Simulation summary

According to r2SCAN meta-GGA, tetragonal CrFe₂Ir in I4/mmm, #139 has a conventional cell volume of 104.1 Å³ and a number of atoms in the cell of 8.
At the r2SCAN meta-GGA level, tetragonal GaRh₄TiZn₂ in P4/mmm, #123 shows a conventional cell volume (Z = 1) of 108.5 Å³.
At the DFT (PBEsol) level, monoclinic Cd₄Hg₂SSe₄Te in Cm, #8 shows a conventional cell volume of 688.6 Å³, a number of formula units Z of 2 and a volume per atom of 28.69 Å³.
At the r2SCAN meta-GGA level, rhombohedral ordered Cd₀.₅Zn₀.₅S₀.₇₅Se₀.₂₅ in R3m, #160 shows a conventional cell volume (hexagonal axes) of 557.7 Å³ and a number of atoms in the cell of 24.
According to DFT (PBE), ZnGeO3 in Ibam has a conventional cell volume (40 atoms) of 574.9 Å³.
According to HISS, tetragonal C₅NbTa₄ in I4/m, #87 has a conventional cell volume of 218.3 Å³ and a number of formula units Z of 2.
At the PET-MAD-S 1.6 (machine-learned potential) level, orthorhombic aluminium titanate in Pnnm, #58 shows a conventional cell volume (32 atoms) of 375.1 Å³.
According to PBE0, NaAlSi6O(CN2)4N6 in P21 has a conventional cell volume (54 atoms) of 727.9 Å³.
According to r²SCAN+rVV10, RbGaCl4 in Pnma has a conventional cell volume of 707.3 Å³, a number of formula units Z of 4 and a volume per atom of 29.47 Å³.
According to PBEsol+U, orthorhombic Ba₂O₆RuTi in Amm2, #38 (remark: doubtful) has a conventional cell volume (Z = 2) of 252.0 Å³.
According to GFN1-xTB (tight binding), tetragonal ordered Sn₀.₂Si₀.₈C in I-4, #82 has a conventional cell volume of 231.7 Å³ and a number of atoms in the cell of 20.
According to DFT (PBEsol), rhombohedral GeMg₂O₆Si in R3, #146 has a conventional cell volume (hexagonal axes) of 278.9 Å³ and a number of formula units Z of 3.
According to r²SCAN+rVV10, monoclinic MnS₄Ti in C2/m, #12 has a conventional cell volume of 224.9 Å³ and a number of formula units Z of 2.
According to r²SCAN+U, orthorhombic F₄Li₂OV in Cmcm, #63 has a conventional cell volume of 357.1 Å³ and a number of formula units Z of 4.
At the CHGNet 0.3.0 (machine-learned potential) level, cubic tungstic oxide in Pm-3m, #221 shows a conventional cell volume (Z = 1) of 57.76 Å³.
At the DFT (PBEsol) level, tetragonal PtSnSr in P4/nmm, #129 shows a conventional cell volume (6 atoms) of 157.2 Å³ and a volume per atom of 26.19 Å³.